Calculated properties

formula  space group  system  theory  remark  result  lab value
Au2Ba2Ge4SbSn  Amm2  -  r2SCAN meta-GGA  -  energy of formation -0.48 eV per atom  -
La3O7Ti2  Fmmm  -  r2SCAN+U  -  states at the Fermi level 0.19 per eV per atom  -
Ce2Cl7Na2  Imm2  -  r2SCAN+U  -  energy above hull 66 meV/atom; density 3.48 g/cm³  -
AgGe6Y2  Amm2  -  DFT-LDA  doubtful: it includes the strain energy of another functional's geometry  energy of formation -0.40 eV per atom  -
Cu2Mg4Zn  R-3m  -  r2SCAN meta-GGA  -  volume 17.5 Å³ per atom  -
CHfTi  C2/m  -  r2SCAN meta-GGA  -  mean Bader charge (Hf) 1.04 e; mean Bader charge (Ti) 1.25 e; mean Bader charge (C) -2.29 e  -
Be3Hg2S3Te2  I-4m2  -  DFT (PBEsol)  -  volume 21.4 Å³ per atom  -
Bi2FeNaO6  R3  -  HSE06 hybrid DFT  without scattering by spins  lattice thermal conductivity along a at 300 K by the Boltzmann equation in HSE06 3.13 W/(m K); lattice thermal conductivity along b at 300 K by the Boltzmann equation in HSE06 3.13 W/(m K); lattice thermal conductivity along c at 300 K by the Boltzmann equation in HSE06 2.68 W/(m K); mean lattice thermal conductivity with one isotope of each element at 300 K by the Boltzmann equation in HSE06 2.98 W/(m K); lattice thermal conductivity in its best direction at 300 K by the Boltzmann equation in HSE06 3.13 W/(m K)  -
AsCaLi2P  Fmm2  I4mm-ordered  r2SCAN meta-GGA  -  lattice constant a 5.826 Å; lattice constant b 5.830 Å; lattice constant c 10.62 Å; density 2.945 g/cm³; mean distance to the nearest neighbour 2.581 Å  -
Cu2O5Sr2  Pbam  -3% strain along [001], no Poisson relaxation  mBEEF  -  density of states within about 0.4 eV of the Fermi level 0.319 states/eV per atom  -
C8H12ClNO6  P-1  -  r2SCAN+rVV10  -  energy above hull 452 meV/atom; cohesive energy 4.34 eV/atom; density 1.74 g/cm³  -
K3NaO6Pu2  C2/m  -  r2SCAN shifted to the HSE06 gap  -  onset of direct absorption at 1 per μm 2.98 eV; calculated onset above band gap 0.29 eV; onset of direct absorption at 10 per μm 3.23 eV; direct absorption at 589 nm 0.00 per μm; efficiency of an ideal solar cell 0.5 μm thick by direct absorption 4.4 %  -
CeCo2Si2  I4/mmm  -  r2SCAN meta-GGA  -  width of hyperbolic range 0.00 eV; mean interband ε2 from 800 to 2500 nm 30  -
Hf3MnPt12  P4/mmm  -  r2SCAN meta-GGA  -  states at the Fermi level 0.43 per eV per atom  -
strontium orthogermanate  Fddd  holes  r2SCAN+SOC  -  highest power factor over relaxation time (300 K) 17 ×10¹⁰ W/(m K² s); highest power factor over relaxation time (600 K) 20 ×10¹⁰ W/(m K² s); highest power factor over relaxation time (900 K) 21 ×10¹⁰ W/(m K² s)  -
GeSeSnTe  Pm  neutral selenium-on-tellurium antisite defect (Se_Te), cell size N_atoms = 32  DFT (PBEsol)  -  mean outward shift of the defect site's first shell of neighbours -0.074 Å; largest shift of a host atom 0.160 Å  -
calcium fluoride  Fm-3m  yttrium incorporated on the calcium sublattice adjacent to sodium incorporated on the calcium sublattice (Y_Ca–Na_Ca)  HSE06 hybrid DFT  -  binding energy (positive if they attract) (Na_Ca(0) + Y_Ca(+1) → Na_Ca–Y_Ca(+1)) 0.20 eV; binding energy (positive if they attract) (Na_Ca(-1) + Y_Ca(+1) → Na_Ca–Y_Ca(0)) 0.56 eV  -
BaBi2Nb2O9  Cmc21  -  HSEsol  -  calculated band gap 3.50 eV  BaBi2Nb2O9 (tetragonal, I4/mmm): band gap = 3.3 eV
MgAgSn  I4/mmm  -  r2SCAN meta-GGA  -  unscreened plasma energy of free electrons 7.88 eV; least unscreened plasma energy over polarisations 7.14 eV; lowest plasmon 11.02 eV; plasmonic quality −ε1/ε2 at 633 nm 2.4; sunlight absorbed by an opaque piece 14 %; daylight through a 10 nm film 30 %  -
ullmannite-type IrSbSe  -  iridium vacancy defect (Vac_Ir), growth conditions most conducive to defect formation  r2SCAN with HSE06 band edges  further charges may be stable  formation energy with Fermi level at valence band top (charge +1) 1.72 eV; formation energy with Fermi level at valence band top (charge 0) 2.37 eV; formation energy with Fermi level at valence band top (charge -1) 3.31 eV; formation energy with Fermi level at valence band top (charge -2) 4.39 eV; formation energy with Fermi level at valence band top (charge -3) 5.74 eV  -
CsMg4Sb3  P4/mmm  -  MACE-MPA-0 (machine-learned potential)  -  energy of formation -0.48 eV per atom  -
monolayer WSi2N4 on Nb2CS2  -  -  r2SCAN+rVV10  -  unrelaxed work of separation 0.335 J/m²; spacing 3.258 Å; work function of the contact 5.777 eV; change of vacuum level on adding the sheet -0.589 eV  -
MnPd8Sn2  Immm  -  r2SCAN meta-GGA  -  states at the Fermi level 0.33 per eV per atom  -
Pd3B on AlGaAs2(110)  -  -  r2SCAN with HSE06 band edges  this method failed its lab check  electron barrier 0.82 eV; hole barrier 0.92 eV  -